{"formula": "MgHgS₂", "sg": "P4̄m2, #115", "xc": "PBEsol", "minimum optical phonon frequency ω_min at the Γ point (imaginary modes negative) [cm-1]": 51.13}
{"formula": "GeF₃", "sg": "P2₁, #4", "xc": "G0W0 with the Bethe-Salpeter equation (from r2SCAN)", "calculated G0W0+BSE optical gap [eV]": 6.78, "lowest zero-momentum exciton energy EX (G0W0/BSE) [eV]": 6.78, "calculated exciton binding energy Eb accounted for in the optical band gap [eV]": 1.11}
{"formula": "RbLa₃O₄F₂", "sg": "P3̄m1, #164", "xc": "r2SCAN+rVV10", "enthalpy of formation [eV per atom]": -3.67}
{"formula": "(0001)-oriented Zr₂AsS₂ surface", "sg": "R3̄m, #166", "xc": "r2SCAN+rVV10", "work function Φ [eV]": 5.33}
{"formula": "ZnBe₄S₅", "sg": "Cm, #8", "case": "temperature: 300, bands: hse06, carriers: holes, doping: 19", "xc": "r2SCAN's bands fitted to HSE06's (with spin-orbit coupling)", "band gap used in the calculation (HSE06 with spin-orbit coupling) [eV]": 3.94}
{"formula": "NiAs-type NiTe", "sg": "P6₃/mmc, #194", "xc": "PBE", "remark": "doubtful", "mean density of states in a window of roughly ±0.2 eV centred on EF [states/eV per atom]": 0.626, "average band velocity magnitude at EF [10⁵ m/s]": 4.695}
{"formula": "Mn₂Be₁₂C₇", "sg": "R3̄, #148", "xc": "r2SCAN", "calculated electronic band gap [eV]": 1.26}
{"formula": "LiBi₃O₄I₂", "sg": "Amm2, #38", "xc": "r2SCAN", "crystal density [g/cc]": 7.51, "E_hull (compound itself excluded from the hull) [meV per atom]": -36, "crystal binding energy relative to isolated atoms [eV per atom]": 3.55}